TiVAs (space group P4/nmm) was studied in PBEsol+DMFT, where its Sommerfeld coefficient γ equals 7.377 mJ/(mol K²). TaVPd4Ni2 (space group C222) was studied in PBEsol+DMFT, where its Sommerfeld coefficient γ equals 20.080 mJ/(mol K²). trigonal GeVAsO$_6$ (space group P312, No. 149) was studied in PBEsol+DMFT, where its Sommerfeld coefficient γ equals 6.219 mJ/(mol K²). Within PBEsol+DMFT, monoclinic VPd$_6$Au$_2$ (space group C2/m, No. 12) is found to have a Sommerfeld coefficient γ of 37.476 mJ/(mol K²). Within PBEsol+DMFT, Ta2VSnSe8 (space group P3m1) is found to have a Sommerfeld coefficient γ of 25.40 mJ/(mol K²). cubic Ni$_2$AgPb (space group Fm$\bar{3}$m, No. 225) was studied in PBEsol+DMFT, where its Sommerfeld coefficient γ equals 7.276 mJ/(mol K²). orthorhombic TiNbAl$_6$ (space group Cmme, No. 67) (at 8 GPa) was studied in PBEsol+DMFT, where its Sommerfeld coefficient γ equals 6.248 mJ/(mol K²). Within PBEsol+DMFT, tetragonal SrCuO$_2$ (space group P4/mmm, No. 123) (on the lattice of CaCuO2) is found to have a Sommerfeld coefficient γ of 2.944 mJ/(mol K²). trigonal NiAu$_2$Ga$_2$ (space group P3m1, No. 156) was studied in PBEsol+DMFT, where its Sommerfeld coefficient γ equals 5.545 mJ/(mol K²). Within PBEsol+DMFT, a (100) film of LaCoNiAs2 (about 8 Å thick, with Pr for the outermost La) is found to have a Sommerfeld coefficient γ of 21.585 mJ/(mol K²). Within PBEsol+DMFT, orthorhombic RhCu$_3$ (space group Pmmm, No. 47) (on the lattice of AuCu3) is found to have a Sommerfeld coefficient γ of 14.404 mJ/(mol K²). Within PBEsol+DMFT, cubic YPtPdIn (space group F$\bar{4}$3m, No. 216) is found to have a Sommerfeld coefficient γ of 4.528 mJ/(mol K²). Within PBEsol+DMFT, tetragonal TiIrCo$_2$ (space group P4/mmm, No. 123) is found to have a Sommerfeld coefficient γ of 15.300 mJ/(mol K²). Within PBEsol+DMFT, a 2D slab of rhombohedral GeTiTe$_3$ (space group R$\bar{3}$, No. 148) (1 layer) is found to have a Sommerfeld coefficient γ of 15.995 mJ/(mol K²). Within PBEsol+DMFT, tetragonal NiPtAl$_4$ (space group P4/mmm, No. 123) is found to have a Sommerfeld coefficient γ of 6.384 mJ/(mol K²). hexagonal Sc$_3$Hf$_3$MnSe$_2$ (space group P$\bar{6}$2m, No. 189) was studied in PBEsol+DMFT, where its Sommerfeld coefficient γ equals 29.124 mJ/(mol K²). Within PBEsol+DMFT, rhombohedral Ca$_2$Ni$_3$As (space group R$\bar{3}$m, No. 166) (+2.4% shear strain between [0001] and [11-20]) is found to have a Sommerfeld coefficient γ of 9.192 mJ/(mol K²). Within PBEsol+DMFT, orthorhombic NbW$_2$MoS$_8$ (space group Pmm2, No. 25) (+2.4% shear strain between [001] and [100]) is found to have a Sommerfeld coefficient γ of 6.80 mJ/(mol K²). rhombohedral Zr$_2$Mo$_2$C$_3$ (space group R$\bar{3}$m, No. 166) was studied in PBEsol+DMFT, where its Sommerfeld coefficient γ equals 7.497 mJ/(mol K²). Within PBEsol+DMFT, Nb2CoIrCu8 (space group No. 115) (on the lattice of Nb2CoIrNi8) is found to have a Sommerfeld coefficient γ of 7.19 mJ/(mol K²). tetragonal LuNi$_2$Si$_2$ (space group I4/mmm, No. 139) (+2% uniaxial strain along [100]) was studied in PBEsol+DMFT, where its Sommerfeld coefficient γ equals 7.605 mJ/(mol K²). Within PBEsol+DMFT, tetragonal LuZrTi$_2$P$_2$ (space group I4mm, No. 107) (+0.75% biaxial strain in the (001) plane) is found to have a Sommerfeld coefficient γ of 13.326 mJ/(mol K²). Within PBEsol+DMFT, cubic Sc$_2$NiZn (space group Fm$\bar{3}$m, No. 225) is found to have a Sommerfeld coefficient γ of 6.392 mJ/(mol K²). Within PBEsol+DMFT, CoPt2Cu3 (space group Pmmm) (+1.5% biaxial strain in the (001) plane) is found to have a Sommerfeld coefficient γ of 52.998 mJ/(mol K²). tetragonal W$_3$NbSi$_8$ (space group P4/mmm, No. 123) was studied in PBEsol+DMFT, where its Sommerfeld coefficient γ equals 5.05 mJ/(mol K²). Within PBEsol+DMFT, orthorhombic Ni$_6$Pd$_2$Sn$_3$Sb (space group Pmm2, No. 25) is found to have a Sommerfeld coefficient γ of 20.58 mJ/(mol K²). ZrNi2Si2 (space group I4/mmm) was studied in PBEsol+DMFT, where its Sommerfeld coefficient γ equals 6.260 mJ/(mol K²). Within PBEsol+DMFT, hexagonal Pd$_3$Ni$_{13}$ (space group P$\bar{6}$m2, No. 187) (at 5 GPa) is found to have a Sommerfeld coefficient γ of 352.5 mJ/(mol K²). Within PBEsol+DMFT, VWPt2 (space group Cmmm) is found to have a Sommerfeld coefficient γ of 9.780 mJ/(mol K²). A (100)-oriented surface of tetragonal HfFeNiSi$_2$ (space group I$\bar{4}$m2, No. 119) (7.4 Å film) was studied in PBEsol+DMFT, where its Sommerfeld coefficient γ equals 12.670 mJ/(mol K²). Within PBEsol+DMFT, orthorhombic Ni$_5$Sn (space group Cmmm, No. 65) is found to have a Sommerfeld coefficient γ of 28.722 mJ/(mol K²). A (110)-oriented surface of tetragonal Ti$_2$TaMn$_3$ (space group P4/mmm, No. 123) (6.3 Å film) was studied in PBEsol+DMFT, where its Sommerfeld coefficient γ equals 59.040 mJ/(mol K²).